Within HSE06, tetragonal Ge<sub>2</sub>STe in I-42d is found to have a cell volume V of 412.4 Å³ and a number of formula units Z of 4.
ReMoS2Se2 in P3m1 was studied in optB88-vdW, where its unit cell volume (Z = 1) equals 118.7 Å³.
Within r2SCAN, cubic PuNi<sub>3</sub> in Pm-3m is found to have a volume of the conventional unit cell of 55.79 Å³ and a number of formula units Z of 1.
LiNd2O3H in Immm was studied in PET-OMat-S (machine-learned potential), where its cell volume (14 atoms) equals 165.3 Å³.
Within MACE-MPA-0 (machine-learned potential), orthorhombic NiFe<sub>5</sub>Pt<sub>2</sub> in Cmmm is found to have a cell volume (Z = 2) of 207.5 Å³ and a volume per atom of 12.97 Å³.
rhombohedral In<sub>4</sub>BAs<sub>3</sub>Sb<sub>2</sub> in R3m was studied in SG4, where its cell volume (hexagonal axes) equals 827.3 Å³, its number of formula units Z equals 3 and its volume per atom equals 27.58 Å³.
Within r2SCAN, orthorhombic Ba<sub>3</sub>SrCuO<sub>5</sub> in Cmcm is found to have a cell volume of 743.6 Å³, a number of formula units Z of 4 and a volume per atom of 18.59 Å³.
ScRuFe2O6 in R3 was studied in PBEsol, where its unit-cell volume (hexagonal axes, 30 atoms) equals 312.1 Å³.
Ir4CuNi3 in Fmm2 was studied in r2SCAN, where its cell volume V (32 atoms) equals 407.4 Å³ and its volume per atom equals 12.73 Å³.
B2 RuGa in Pm-3m was studied in PET-MAD (a learned potential that was trained on r2SCAN), at its own relaxed structure and not DFT's, where its unit-cell volume (2 atoms) equals 26.96 Å³.
Within r2SCAN+rVV10, Cd2Hg2ZnS5 in R3m is found to have a unit-cell volume (hexagonal axes, 30 atoms) of 721.9 Å³.
Within PBE, tetragonal BaSrNb<sub>2</sub>O<sub>6</sub> in P4/mmm is found to have a conventional cell volume of 137.2 Å³ and a number of formula units Z of 1.
wurtzite boron monophosphide was studied in PBE, where its volume of the unit cell equals 47.12 Å³ and its number of atoms in the cell equals 4.
Cu2MnSnTe4 in I-42m was studied in MACE-MPA-0 (machine-learned potential), where its conventional cell volume equals 481.8 Å³ and its number of formula units Z equals 2.
InGaAlVAs4 in Pm was studied in HSE06, where its unit cell volume (Z = 1) equals 196.1 Å³ and its volume per atom equals 24.51 Å³.
Within PBE0, Na2Mg(CO3)2 in R-3 is found to have a unit cell volume (hexagonal axes) of 346.8 Å³ and a number of atoms in the cell of 33.